Q: What does MACE-MPA-0 (machine-learned potential) give for VCr2 (Fd-3m)?
A: The unit cell volume (24 atoms) is 301.3 Å³ and the volume per atom is 12.56 Å³.

Task: estimate the OFR2 result for trigonal Ca2PbSe3 (P-3m1, no. 164).
Answer: unit cell volume 158.9 Å³ and number of atoms in the cell 6